DFT results

| Crystal | Symmetry | Method | Remark | Result |
|---|---|---|---|---|
| zinc-blende SiGe | F-43m | OFR2 | - | unit-cell volume 168.4 Å³; number of formula units Z 4 |
| V₄MgO₁₀ | #11 | r²SCAN | - | unit-cell volume (Z = 2) 374.1 Å³; volume per atom 12.47 Å³ |
| Zn₄AuPt₃ | #123 | MACE-MPA-0 (machine-learned potential) | - | unit-cell volume 119.5 Å³; number of formula units Z 1 |
| manganese germanium nitride (MnGeN₂) | #166 | r²SCAN | not the ground state | unit-cell volume (hexagonal axes, 12 atoms) 128.6 Å³; volume per atom 10.71 Å³ |
| PdCo₂Si₂ | #127 | PBEsol | - | unit-cell volume (Z = 2) 114.6 Å³ |
| tin disulfide (SnS₂) | #166 | r2SCAN+D3(BJ) | - | unit-cell volume (hexagonal axes) 621.6 Å³; number of atoms in the cell 27; volume per atom 23.02 Å³ |
| ilmenite-type lithium niobate | - | PBEsol | - | unit-cell volume (hexagonal axes, Z = 6) 330.6 Å³ |
| melilite-type Be₂Y₂SiO₇ | - | r²SCAN | - | unit-cell volume 252.2 Å³; number of atoms in the cell 24 |
| La2NiPuO8 | P-1 | r2SCAN+U | - | unit-cell volume (Z = 1) 170.2 Å³ |
| Ga₂In₃Co₂Zr₄ | #10 | r²SCAN | - | unit-cell volume (Z = 1) 210.2 Å³ |
| KInSe2 | I-42d | HSE06+D3 | - | unit-cell volume 485.0 Å³; number of atoms in the cell 16 |
| indium monoselenide (InSe) | #216 | r2SCAN+D4 | - | unit-cell volume (8 atoms) 273.1 Å³ |
| Hg₂AsI | #160 | PET-MAD-S 1.6 (machine-learned potential) | - | unit-cell volume (hexagonal axes, Z = 3) 411.4 Å³; volume per atom 34.29 Å³ |
| ZnTe | F-43m | PBE | - | unit-cell volume (8 atoms) 234.3 Å³; volume per atom 29.29 Å³ |
| Zr6AlSn | P4/mmm | PBEsol | - | unit-cell volume 166.9 Å³; number of atoms in the cell 8; volume per atom 20.86 Å³ |
| ordered GaP₀.₄Sb₀.₆ | #119 | HSEsol | - | unit-cell volume 491.3 Å³; number of atoms in the cell 20 |